According to PET-OMat-S (machine-learned potential), Li5AlN2Te (space group P4/mmm) has a unit cell volume of 139.5 Å³ and a number of atoms in the cell of 9.
According to r²SCAN+rVV10, Ba3Y2O5 (space group I4/mmm) has a unit cell volume of 456.2 Å³ and a number of formula units Z of 2.
At the MACE-MPA-0 (machine-learned potential) level, trigonal Mo₂Co₂NiSi₄ (space group P3m1) shows a volume of the unit cell of 125.0 Å³, a number of atoms in the cell of 9 and a volume per atom of 13.89 Å³.
At the DFT-r2SCAN level, monoclinic Na₃InCr₂Se₆ (space group C2/m) shows a volume of the unit cell of 524.9 Å³ and a number of atoms in the cell of 24.
According to DFT-PBEsol, B2 ScPt (space group Pm-3m) has a cell volume of 34.73 Å³ and a number of atoms in the cell of 2.
According to RPBE, Ti (space group Fm-3m) has a cell volume V (4 atoms) of 71.26 Å³ and a volume per atom of 17.82 Å³.
According to r²SCAN+rVV10, tetragonal WPt₄Ag₃ (space group I4/mmm) has a conventional cell volume of 252.5 Å³ and a number of formula units Z of 2.
At the DFT-r2SCAN level, cubic NaPt₃O₄ (space group Pm-3n) shows a conventional cell volume (16 atoms) of 185.3 Å³.
According to HSE06+D3, rhombohedral RbBiS₂ (space group R-3m) has a unit cell volume (hexagonal axes, Z = 3) of 326.3 Å³.
At the r²SCAN+rVV10 level, PdVTe5 (space group Cmcm) shows a unit cell volume (Z = 4) of 747.3 Å³ and a volume per atom of 26.69 Å³.
At the r²SCAN+U level, CuNi2Mn3(PO4)6 (space group P1) shows a unit cell volume (36 atoms) of 413.3 Å³.
According to MACE-MPA-0 (machine-learned potential), LiScIrSb (space group F-43m) has a cell volume (Z = 4) of 267.2 Å³.
According to rMS-RPBEl, trigonal BaMoSbO₆ (space group P312) has a volume of the unit cell of 146.6 Å³ and a number of formula units Z of 1.
At the SevenNet-0+D3(BJ) (machine-learned potential) level, rhombohedral GeSi₅N₈ (space group R-3m) shows a volume of the unit cell (hexagonal axes) of 360.4 Å³ and a number of atoms in the cell of 42.
According to DFT-HSE06, orthorhombic Ta₃Nb₂Mo (space group Cmmm) has a conventional cell volume of 209.7 Å³ and a number of atoms in the cell of 12.
According to r²SCAN+U+rVV10, beta-FeMoO4 (space group C2/m) has a volume of the unit cell (Z = 8) of 653.3 Å³ and a volume per atom of 13.61 Å³.
At the DFT-PBE level, trigonal Al₆P₅N (space group P31m) shows a unit cell volume of 223.9 Å³, a number of atoms in the cell of 12 and a volume per atom of 18.66 Å³.
At the DFT-r2SCAN level, rhombohedral AuCoS₂ (space group R-3m) shows a unit cell volume (hexagonal axes) of 202.2 Å³ and a number of atoms in the cell of 12.
According to HISS, monoclinic CdMg₄Se₃Te₂ (space group Cm) has a cell volume of 584.0 Å³, a number of atoms in the cell of 20 and a volume per atom of 29.20 Å³.
According to DFT-PBE, Cu4CoNiSn2 (space group Amm2) has a unit cell volume of 221.8 Å³, a number of atoms in the cell of 16 and a volume per atom of 13.86 Å³.
According to DFT-PBEsol, orthorhombic MgAg₂GeSe₄ (space group Fmm2) has a unit-cell volume of 810.7 Å³ and a number of atoms in the cell of 32.
According to DFT-r2SCAN, CaNiIr (space group Imma) has a conventional cell volume of 196.1 Å³ and a number of atoms in the cell of 12.
According to DFT-PBEsol, tetragonal NaGdTi₂O₆ (space group I-42m) has a unit-cell volume of 220.6 Å³, a number of atoms in the cell of 20 and a volume per atom of 11.03 Å³.
According to DFT-PBEsol, triclinic Ta₃NbP₈ (space group P1) has a conventional cell volume of 187.0 Å³ and a number of atoms in the cell of 12.